First-principles data

Compound, Symmetry, Functional, Imaginary part of the interband dielectric function at 0.5 eV, Imaginary part of the interband dielectric function at 0.75 eV, Imaginary part of the interband dielectric function at 1 eV, Imaginary part of the interband dielectric function at 1.25 eV, Imaginary part of the interband dielectric function at 1.5 eV, Imaginary part of the interband dielectric function at 2 eV
Rh2FeSn, Fm-3m, DFT (r2SCAN), 46, 29, 27, 26, 26, 25